Computed values

When Hg2SnSiSb4 (space group I-4) is calculated with DFT-r2SCAN, the unit cell volume is 521.4 Å³ and the number of formula units Z is 2.
When C₉Si₂Sn (space group No. 115) is calculated with PET-MAD-S 1.6 (machine-learned potential), the unit-cell volume (12 atoms) is 102.6 Å³.
When MgRu₂Ta (space group No. 225) is calculated with DFT-r2SCAN, the unit cell volume (16 atoms) is 240.7 Å³.
We ran rVV10 on Nb₂S₄Se₂W (space group No. 8) and found that its unit-cell volume (18 atoms) is 367.8 Å³.
We ran r2SCAN+rVV10 on anti-Th3P4-type Nd₄Sb₃ and found that its volume of the unit cell (Z = 4) is 846.7 Å³.
We ran DFT (LDA) on Pd₃Zn (space group No. 139) and found that its cell volume V (8 atoms) is 111.0 Å³.
We ran DFT-r2SCAN on Fe₂SbTi (space group No. 225) and found that its cell volume is 223.0 Å³ and its number of formula units Z is 4.
We ran DFT-r2SCAN on AuCa₄Mg₃ (space group No. 123) and found that its unit cell volume is 232.3 Å³ and its number of atoms in the cell is 8.
We ran r2SCAN0 on AsBa₂Cs₂KO₁₂W₂ (space group No. 2) and found that its conventional cell volume is 844.4 Å³ and its number of formula units Z is 2.
When AtOTb (space group No. 129) is calculated with r2SCAN+rVV10, the unit cell volume is 149.3 Å³, the number of atoms in the cell is 6 and the volume per atom is 24.89 Å³.
We ran r2SCAN+U on FeLi₄O₆Sb (space group No. 5) and found that its unit cell volume (Z = 2) is 223.4 Å³ and its volume per atom is 9.310 Å³.
When Be₃Co₄Si (space group No. 229) is calculated with DFT-r2SCAN, the unit cell volume (Z = 2) is 143.2 Å³.
We ran Stillinger-Weber (force field) on S₂SeZn₃ (space group No. 119) and found that its cell volume V is 250.8 Å³ and its number of formula units Z is 2.
We ran DFT-r2SCAN on Al₃CrGe₂Y₃ (space group No. 189) and found that its cell volume V is 180.2 Å³ and its number of atoms in the cell is 9.
When InGaAl2N4 (space group I-4) is calculated with DFT (LDA), the volume of the conventional unit cell is 183.8 Å³ and the number of atoms in the cell is 16.
We ran DFT-r2SCAN on Ba₅C₂₄F₈ (space group No. 143) and found that its unit cell volume (Z = 1) is 492.5 Å³.
When diamond cubic Si (space group Fd-3m) is calculated with DFT-PBEsol, the volume of the unit cell (8 atoms) is 160.3 Å³.
We ran r2SCAN+U on MnO₃Sc (space group No. 9) and found that its unit cell volume (20 atoms) is 219.4 Å³.
When PtNi2Te3S3 (space group R3) is calculated with rev-vdW-DF2, the unit cell volume (hexagonal axes) is 521.1 Å³ and the number of atoms in the cell is 27.
We ran r2SCAN+U on NiCoP4O12 (space group C2/c) and found that its conventional cell volume (72 atoms) is 845.3 Å³.
We ran DFT-r2SCAN on GePd₆Sn₂ (space group No. 62) and found that its unit cell volume is 585.7 Å³, its number of formula units Z is 4 and its volume per atom is 16.27 Å³.
When MnAu14In (space group Amm2) is calculated with DFT-r2SCAN, the unit cell volume is 566.4 Å³, the number of atoms in the cell is 32 and the volume per atom is 17.70 Å³.
We ran DFT-r2SCAN on AgCu₃Nb₄O₁₂ (space group No. 1) and found that its unit cell volume is 226.8 Å³, its number of formula units Z is 1 and its volume per atom is 11.34 Å³.
We ran DFT-PBEsol on wurtzite GaN (space group No. 186) and found that its volume of the unit cell (Z = 2) is 47.32 Å³.
We ran DFT-r2SCAN on RbZnInO3 (space group P21/m) and found that its unit-cell volume is 197.9 Å³, its number of formula units Z is 2 and its volume per atom is 16.49 Å³.
We ran PBE+U on Ca₄Mn₃O₁₂Zr (space group No. 38) and found that its cell volume V (Z = 2) is 470.4 Å³.
We ran DFT-PBEsol on Se₅Ta₂ (space group No. 65) and found that its volume of the conventional unit cell is 385.2 Å³ and its number of atoms in the cell is 14.
When NOSc₂ (space group No. 166) is calculated with DFT-r2SCAN, the volume of the unit cell (hexagonal axes) is 134.1 Å³, the number of formula units Z is 3 and the volume per atom is 11.17 Å³.
We ran MACE-MPA-0 (machine-learned potential) on Co₄Ir₃ (space group No. 2) and found that its unit-cell volume is 176.6 Å³, its number of atoms in the cell is 14 and its volume per atom is 12.61 Å³.
When GaIn₃P₃Sb (space group No. 160) is calculated with DFT-PBE, the unit-cell volume (hexagonal axes, 24 atoms) is 654.3 Å³.
We ran DFT-HSE06 on O₇Pt₂Sm₂ (space group No. 227) and found that its unit-cell volume is 1089 Å³, its number of atoms in the cell is 88 and its volume per atom is 12.38 Å³.
We ran DFT-r2SCAN on SrNi4Si (space group P-6m2) and found that its cell volume is 86.04 Å³, its number of atoms in the cell is 6 and its volume per atom is 14.34 Å³.